Simulation summary

When Ag2HgZnF4 (space group I-42m) is calculated with r2SCAN meta-GGA, the magnetic moment is 0.00 μB per formula unit.
When Li2SiTe2Se (space group Cmc21) is calculated with r2SCAN meta-GGA, the magnetic moment is 0.00 μB per formula unit.